First-principles data

Compound & Space group & Functional & ΔE_hull [meV/atom] & Cohesive energy of the solid [eV per atom] & Theoretical density [g/cm3] & ΔEf with SOC [eV per atom] \\
\hline
CuZrI6 & C2 & r2SCAN+rVV10 & 35 & 3.05 & 4.95 & -0.681 \\